Calculated properties

hexagonal HfFeAs (space group P-62m, #189) by PBEsol+DMFT (remark: not the ground state) => linear specific heat coefficient γ 25.218 mJ/(mol K²)
monoclinic Ta8W2Ru (space group C2/m, #12) by DFT-r2SCAN => E_hull 2 meV/atom, cohesive energy E_c 7.97 eV atom⁻¹, D(E_F) 0.76 per eV per atom, unenhanced Sommerfeld coefficient γ 19.8 mJ/(mol K²), mass density 16.92 g/cm^3, heat of formation with spin-orbit effects included -0.166 eV atom⁻¹
YSbO4 (space group Cmmm) by DFT-r2SCAN => min. optical phonon freq. at Γ (imag. as negative) 100.3 cm-1, directionally averaged linear coefficient of thermal expansion (CTE) at 300 K 2.945 ×10⁻⁶ K⁻¹, Grüneisen γ(300 K) 0.631, heat capacity at constant pressure (300 K) 114.00 J/(mol K), S(298.15 K) 113.46 J/(mol K)
Ba2CdGa7 (space group P-4m2) by DFT-r2SCAN => E_hull 8 meV/atom, cohesive energy E_c 2.98 eV atom⁻¹, D(E_F) 0.31 per eV per atom, unenhanced Sommerfeld coefficient γ 7.2 mJ/(mol K²), mass density 6.32 g/cm^3
orthorhombic LaAg2Al10 (space group Fmmm, #69) by DFT-r2SCAN => E_hull 47 meV/atom, cohesive energy E_c 3.65 eV atom⁻¹, D(E_F) 0.35 per eV per atom, unenhanced Sommerfeld coefficient γ 10.8 mJ/(mol K²), mass density 4.45 g/cm^3
amorphous Ga26Ge12Te62 by r2SCAN+rVV10 (remark: a learned potential made the glass) => vibrational entropy at 300 K 5.38 k_B per atom, vibrational zero-point energy 21.9 meV/atom
tetragonal ThSiO4 (space group I4_1/amd, #141) by DFT-r2SCAN => directionally averaged linear coefficient of thermal expansion (CTE) at 300 K 2.544 ×10⁻⁶ K⁻¹, Grüneisen γ(300 K) 0.618, heat capacity at constant pressure (300 K) 105.00 J/(mol K), S(298.15 K) 104.40 J/(mol K); vs experimental value: linear thermal expansion coefficient = 2.5 10⁻⁶/K (zircon structure, 298 to 773 K)
Fe2As3Te (space group Pm) by DFT-r2SCAN => E_hull 51 meV/atom, cohesive energy E_c 3.44 eV atom⁻¹, D(E_F) 0.23 per eV per atom, unenhanced Sommerfeld coefficient γ 3.24 mJ/(mol K²), mass density 7.58 g/cm^3, heat of formation with spin-orbit effects included -0.073 eV atom⁻¹
TaMnFe4 (space group F-43m) by DFT-r2SCAN => E_hull 0.0 meV/atom, cohesive energy E_c 5.08 eV atom⁻¹, D(E_F) 0.44 per eV per atom, unenhanced Sommerfeld coefficient γ 6.18 mJ/(mol K²), mass density 9.79 g/cm^3, heat of formation with spin-orbit effects included -0.108 eV atom⁻¹
cubic SrYAl4 (space group F-43m, #216) by DFT-r2SCAN => E_hull 52 meV/atom, cohesive energy E_c 3.77 eV atom⁻¹, D(E_F) 0.46 per eV per atom, unenhanced Sommerfeld coefficient γ 6.48 mJ/(mol K²), mass density 3.63 g/cm^3
rhombohedral ScTi3Fe8 (space group R3m, #160) by DFT-r2SCAN => E_hull 1 meV/atom, cohesive energy E_c 4.83 eV atom⁻¹, D(E_F) 0.54 per eV per atom, unenhanced Sommerfeld coefficient γ 15.2 mJ/(mol K²), mass density 6.45 g/cm^3
tetragonal TaRuFe2 (space group P4/mmm, #123) by PBEsol+DMFT => linear specific heat coefficient γ 35.020 mJ/(mol K²)
monoclinic Co2NiCu (space group P2_1/m, #11) by PBEsol+DMFT => linear specific heat coefficient γ 74.96 mJ/(mol K²)
rhombohedral K2SrCr3H12 (space group R-3m, #166) by DFT-r2SCAN => E_hull 27 meV/atom, cohesive energy E_c 2.58 eV atom⁻¹, D(E_F) 0.06 per eV per atom, unenhanced Sommerfeld coefficient γ 2.7 mJ/(mol K²), mass density 2.55 g/cm^3
orthorhombic V12PtAl3 (space group Pmmm, #47) by DFT-r2SCAN => E_hull 65 meV/atom, cohesive energy E_c 4.80 eV atom⁻¹, D(E_F) 1.09 per eV per atom, unenhanced Sommerfeld coefficient γ 41.1 mJ/(mol K²), mass density 6.72 g/cm^3, heat of formation with spin-orbit effects included -0.276 eV atom⁻¹
tetragonal ordered Hf0.5Ti0.5In0.5Al0.5 (space group I4/mmm, #139) by PBEsol+DMFT => linear specific heat coefficient γ 3.778 mJ/(mol K²)
tetragonal K5(O2)Br3 (space group P4/mbm, #127), temperature: 300 by self-consistent phonons (a learned potential corrected by r2SCAN+rVV10, on DFT's structure as the potential relaxed it when warm) => SCPH lowest static phonon frequency of the superlattice at 300 K with an interatomic potential corrected to the r2SCAN level 16 cm-1, static frequency of the softest cell-doubling mode at 300 K (SCPH, r2SCAN-corrected potential) 16 cm-1, static frequency of the lowest Γ-point optical phonon at 300 K from SCPH with an r2SCAN-corrected potential 30 cm-1, SCPH anharmonicity parameter σ at T = 300 K with quantum nuclear motion, using an interatomic potential corrected to the r2SCAN level 0.31, SCPH lattice vibrational free energy at 300 K (r2SCAN-corrected machine-learned force field) -43.4 meV/atom, S_vib (300 K, SCPH, r2SCAN-corrected MLIP) 411 J/(mol K)
orthorhombic NbRuIrPt (space group Pmmm, #47) by DFT-r2SCAN => E_hull 5 meV/atom, cohesive energy E_c 6.97 eV atom⁻¹, D(E_F) 0.38 per eV per atom, unenhanced Sommerfeld coefficient γ 3.64 mJ/(mol K²), mass density 16.22 g/cm^3, heat of formation with spin-orbit effects included -0.580 eV atom⁻¹
trigonal SrCo2F6 (space group P-31m, #162) by r2SCAN+U => phonon entropy at 50 K 21.6 J/(mol K), phonon entropy at 100 K 70.2 J/(mol K), phonon entropy at 200 K 165.6 J/(mol K), phonon entropy at 298 K 239.4 J/(mol K), phonon entropy at 600 K 384.3 J/(mol K), phonon entropy at 1000 K 496.8 J/(mol K)
Cu6Sn5 with 5 of 12 Cu atoms replaced by Ni by DFT-r2SCAN => relative volume change upon formation from the pure elements -9.07 %, enthalpy of formation -0.166 eV/atom, E_hull (compound itself excluded from the hull) -0.018 eV/atom
monoclinic SrP2O6 (space group P2_1/c, #14) by DFT-r2SCAN => phonon entropy at 50 K 15.3 J/(mol K), phonon entropy at 100 K 47.7 J/(mol K), phonon entropy at 200 K 110.7 J/(mol K), phonon entropy at 298 K 162.0 J/(mol K), phonon entropy at 600 K 280.8 J/(mol K), phonon entropy at 1000 K 384.3 J/(mol K)
KSn(SO4)F (space group P-1) by DFT-r2SCAN => C_v(50 K) 48.8 J/(mol K), C_v(100 K) 88.8 J/(mol K), C_v(200 K) 126.4 J/(mol K), C_v(298 K) 148.0 J/(mol K), C_v(600 K) 179.2 J/(mol K), C_v(1000 K) 191.2 J/(mol K)
rhombohedral Nd3Pt2 (space group R-3, #148) by DFT-r2SCAN (remark: 4f levels left out) => E_hull 10 meV/atom, D(E_F) 0.90 per eV per atom, unenhanced Sommerfeld coefficient γ 10.60 mJ/(mol K²), mass density 10.31 g/cm^3, heat of formation with spin-orbit effects included -1.019 eV atom⁻¹
Y2CuZnAs2O2 (space group P-4m2) by DFT-r2SCAN => phonon entropy at 50 K 28.0 J/(mol K), phonon entropy at 100 K 83.2 J/(mol K), phonon entropy at 200 K 176.0 J/(mol K), phonon entropy at 298 K 243.2 J/(mol K), phonon entropy at 600 K 374.4 J/(mol K), phonon entropy at 1000 K 473.6 J/(mol K)
hR24-WB3 by DFT-PBEsol => min. optical phonon freq. at Γ (imag. as negative) 191.4 cm-1, directionally averaged linear coefficient of thermal expansion (CTE) at 300 K 3.711 ×10⁻⁶ K⁻¹, Grüneisen γ(300 K) 1.252, heat capacity at constant pressure (300 K) 58.52 J/(mol K), S(298.15 K) 46.68 J/(mol K)
Co2AgS4 (space group Fd-3m), at 7.5 GPa by PBEsol+DMFT => linear specific heat coefficient γ 10.129 mJ/(mol K²)
monoclinic Ru4Ag2CuNi5 (space group Cm, #8), Cm-type order, 44% pairs of dissimilar atoms by PBEsol+DMFT => linear specific heat coefficient γ 96.76 mJ/(mol K²)
tetragonal Sc2MnCuC (space group P4/mmm, #123) by PBEsol+DMFT (remark: not the ground state) => linear specific heat coefficient γ 58.30 mJ/(mol K²)
hexagonal Pr2Co12P7 (space group P-6, #174) by DFT-r2SCAN => E_hull 12 meV/atom, D(E_F) 0.39 per eV per atom, unenhanced Sommerfeld coefficient γ 19.5 mJ/(mol K²), mass density 7.72 g/cm^3, total moment (4f moments not included) 9.42 μB per formula unit
LaGdS2 (space group R-3m) by DFT-r2SCAN => E_hull 6 meV/atom, cohesive energy E_c 5.81 eV atom⁻¹, D(E_F) 0.53 per eV per atom, unenhanced Sommerfeld coefficient γ 5.00 mJ/(mol K²), mass density 6.33 g/cm^3
tetragonal LaAu2GaAl (space group P4/nmm, #129) by DFT-r2SCAN => E_hull 10 meV/atom, cohesive energy E_c 4.24 eV atom⁻¹, D(E_F) 0.53 per eV per atom, unenhanced Sommerfeld coefficient γ 6.20 mJ/(mol K²), mass density 10.04 g/cm^3, heat of formation with spin-orbit effects included -0.825 eV atom⁻¹
rhombohedral Sc2Ru3Co (space group R-3m, #166), uniaxially strained by +1% along [0001] by PBEsol+DMFT => linear specific heat coefficient γ 15.810 mJ/(mol K²)